Computed values

[SevenNet-l3i5 (machine-learned potential)] InNi2Y (space group Pmma, #51): unit-cell volume = 145.1 Å³, number of atoms in the cell = 8
[r2SCAN+U] MoNi16Si7O32 (space group P-43m, #215): unit-cell volume (56 atoms) = 533.7 Å³
[MACE-MPA-0 (machine-learned potential)] Ga2Ni3Sc (space group P6_3/mmc, #194): unit-cell volume = 165.4 Å³, number of atoms in the cell = 12, volume per atom = 13.78 Å³
[OFR2] Ag2BeF4 (space group I-42m, #121): unit-cell volume (14 atoms) = 189.1 Å³, volume per atom = 13.51 Å³